MgAuP (P4/nmm) by DFT-LDA => unit cell volume 104.2 Å³, number of formula units Z 2, volume per atom 17.37 Å³
Er₄Pb₂C (I4/mmm) by r²SCAN => cell volume 356.4 Å³, number of atoms in the cell 14
Sr₂RuSnO₆ (C2/m) by GGA-PBE => cell volume V (Z = 2) 263.8 Å³
TaWRu₄Ir₂ (C2/m) by DFT-LDA => cell volume (16 atoms) 223.8 Å³